Computed values

crystal; space group; functional; result
TlSbSe; #8; r2SCAN+rVV10; "unit cell volume 385.3 Å³; number of formula units Z 4"
InGa4NAs4; #160; GFN1-xTB (tight binding); "unit cell volume (hexagonal axes) 646.8 Å³; number of atoms in the cell 30"
CaMg7Cd24Te32; Fmm2; HSEsol; "unit cell volume 8717 Å³; number of atoms in the cell 256; volume per atom 34.05 Å³"
MgScPtAu; #216; r2SCAN-L; unit cell volume (16 atoms) 282.9 Å³
cubic Laves phase SrPd2; #227; GGA-PBE; unit cell volume (Z = 8) 494.7 Å³
RbPt3In5Ga; #59; r²SCAN; "unit cell volume (20 atoms) 497.0 Å³; volume per atom 24.85 Å³"
BaHgSe2; #26; r2SCAN-L; "unit cell volume 508.2 Å³; number of atoms in the cell 16"
Ba3Cd2P4; #12; PET-OMat-S (machine-learned potential); unit cell volume (Z = 2) 489.3 Å³